Computed values

CdO (cadmium(II) oxide) in Fm-3m
functional: DFT-LDA
unit cell volume: 99.34 Å³
number of atoms in the cell: 8
volume per atom: 12.42 Å³